Calculated properties

## monoclinic barium tungstate (P2_1/c), V_{O} defect, site 4e at 0.22 0.73 0.55
r2SCAN with HSE06 band edges results
remark: further charges may be stable
ε(2+/1+) − E_v: 3.79 eV
E_c − ε(2+/1+): 1.34 eV
ε(1+/0) − E_v: 3.83 eV
E_c − ε(1+/0): 1.30 eV